DFT results

compound  space group  functional  result
Sc1 Zn1 Zr2  I4/mmm, No. 139  r²SCAN  unit cell volume (Z = 4) 335.8 Å³
L12 ZrPt3  Pm-3m  PET-OMat-S (machine-learned potential)  volume of the conventional unit cell (Z = 1) 66.16 Å³
VWSe4  P-6m2  PBE+D3(BJ)  cell volume 117.3 Å³; number of atoms in the cell 6
Hf1 S3 Se1 Sn1  P3m1, No. 156  PBE+D3(BJ)  cell volume 137.5 Å³; number of atoms in the cell 6
C2 Mo2 Nb1  R-3m, No. 166  HSE06  unit cell volume (hexagonal axes, 15 atoms) 176.4 Å³; volume per atom 11.76 Å³
tristrontium diarsenide (Sr3As2)  Immm, No. 71  PBEsol  cell volume 390.2 Å³; number of atoms in the cell 10
Sb1 Se2 Sn4 Te1  P2/m, No. 10  r2SCAN+rVV10  cell volume (Z = 1) 225.0 Å³
Mo1 O6 Te1  P4/mmm, No. 123  PBE  cell volume 110.8 Å³; number of atoms in the cell 8
Ca2 Hf2 La4 N1 O1  I4/mmm, No. 139  r²SCAN  unit cell volume (20 atoms) 509.3 Å³; volume per atom 25.46 Å³
As1 Rh1 Te1  P2_1/c, No. 14  PBEsol  unit cell volume 241.7 Å³; number of formula units Z 4; volume per atom 20.14 Å³
trigonal strontium digermanide  -  PET-OMat-S (machine-learned potential)  unit cell volume (Z = 1) 77.99 Å³; volume per atom 26.00 Å³
As3 Cu4 Li4 P1  Amm2, No. 38  PBEsol  unit cell volume 349.3 Å³; number of formula units Z 2